First-principles data

| crystal | space group | functional | unit cell volume [Å³] | number of atoms in the cell | volume per atom [Å³] |
|---|---|---|---|---|---|
| Pb3ZrHf2O9 | Pmm2 | DFT (r2SCAN) | 216.1 | 15 | 14.40 |